Simulation summary

* Y3ScSe4 [Cmmm]: r2SCAN Fermi-level density of states 0.52 per eV per atom
* Ag2MgSnSe2S2 [C2]: r2SCAN+rVV10 magnetization M 0.0 μ_B/atom
* a-Si:H (11 at.% H, 2.263 g/cc): r2SCAN+rVV10 (remark: a learned potential made the glass; this method failed its lab check; its conductivities tend to be low) κAF at 100 K 0.426 W/mK, κAF at 150 K 0.554 W/mK, κAF at 200 K 0.629 W/mK, κAF at 250 K 0.673 W/mK, κAF at 400 K 0.732 W/mK, κAF at 500 K 0.747 W/mK
* a-IGTO (Sn:In:Ga = 62:21:17): r2SCAN+rVV10 (remark: a learned potential made the glass; this method failed its lab check; its conductivities tend to be low) κAF at 100 K 0.451 W/mK, κAF at 150 K 0.604 W/mK, κAF at 200 K 0.710 W/mK, κAF at 250 K 0.785 W/mK, κAF at 400 K 0.902 W/mK, κAF at 500 K 0.937 W/mK
* Ag4Au8In [Pmm2]: r2SCAN mean net atomic charge of Ag from Bader analysis 0.21 e, mean net atomic charge of Au from Bader analysis -0.17 e, mean net atomic charge of In from Bader analysis 0.51 e
* Ti2NbB6 [P6/mmm]: r2SCAN line resistivity at 8 nm linewidth and 300 K (square cross-section, r2SCAN) 17.5 μΩ-cm
* Sc2Rh5Ge [Pbam]: r2SCAN ρλ along the worst axis 26.2 ×10⁻¹⁶ Ω m²
* Ca2LaTaN4 [Pmn21]: r2SCAN ΔHf -1.5 eV atom⁻¹
* K6Hg3O [C2/m], at 2 GPa: PBEsol calculated band gap Eg 0.0 eV
* NbFePt2 [P4/mmm], on the lattice of NbZnPt2: PBEsol lowest ω_opt(Γ) (< 0 if imaginary) 74.49 cm^-1
* CsLiS [P4/nmm]: PBEsol ΔHf -1.2 eV atom⁻¹
* Cu2MgIn2S5 [Cm]: r2SCAN E above hull 23 meV/atom, atomization energy per atom 3.73 eV atom⁻¹, mass density 4.18 g cm⁻³
* C3H5F6FeN4O3P [P-1]: r2SCAN+rVV10 ΔHf -1.0 eV atom⁻¹
* β-silicon nitride, Ge_{Si}–Ti_{Si}: r2SCAN (remark: Ge_Si–Ti_Si(-3) has rearranged away from the named sites; some electrons of Ge_Si–Ti_Si(-3) may be the host's own) binding energy Eb (positive means attraction) for Ge_{Si}′′ + Ti_{Si}′ -> (Ge_{Si}-Ti_{Si})′′′ -0.59 eV
* Sc2TaVO8 [Amm2]: HSE06+BSE binding energy of the lowest Q = 0 exciton 1.379 eV, lowest bright exciton energy 3.689 eV, refractive index at 589 nm including excitonic effects 2.122
* CoPtSi2 [Pmc21]: HISS θD from the mean sound velocity 516.5 K
* Sb3Te [R-3m]: r2SCAN+rVV10 single-crystal elastic constant C11 86.8 GPa, single-crystal elastic constant C12 39.1 GPa, single-crystal elastic constant C13 55.2 GPa, single-crystal elastic constant C33 72.2 GPa, single-crystal elastic constant C44 38.6 GPa, single-crystal elastic constant C14 22.1 GPa
* SrMg6Ga4 [P-6m2]: r2SCAN Sr 4d PDOS at EF (states/eV/Sr atom) 0.38, Ga 4s PDOS at EF (states/eV/Ga atom) 0.058, Ga 4p PDOS at EF (states/eV/Ga atom) 0.48
* La2YRh4Sn3 [P-4m2]: r2SCAN ρλ along the worst axis 38.7 ×10⁻¹⁶ Ω m²
* Na2ZnSiSe4 [I-42m]: MACE-MPA-0 (machine-learned potential) average volume per atom 24 Å³ per atom
* YWN3 [C2/c], Cr on W's site: HSE06 (-/0) acceptor level above the valence band 1.97 eV, (-/0) acceptor level below the conduction band 1.41 eV, (2-/-) double acceptor level above the valence band 2.55 eV, (2-/-) double acceptor level below the conduction band 0.83 eV
* MnGa2Se2S2 [C2]: r2SCAN mean Mn Bader volume 14.8 Å³, mean Ga Bader volume 13.5 Å³, mean Se Bader volume 32.2 Å³, mean S Bader volume 29.1 Å³
* chalcopyrite AgGaSe2 [I-42d], (102) surface, ending in Se over Ag2Ga2Se2: r2SCAN+rVV10 average surface stress (fxx + fyy)/2 (positive in tension) 0.4 N/m
* BaGa2O4 (barium gallate) [Cc], conduction electrons: r2SCAN with spin–orbit coupling maximum power factor per unit relaxation time (PF/τ) at 300 K 2.6 ×10¹⁰ W/(m K² s), maximum power factor per unit relaxation time (PF/τ) at 600 K 7.2 ×10¹⁰ W/(m K² s), maximum power factor per unit relaxation time (PF/τ) at 900 K 13 ×10¹⁰ W/(m K² s)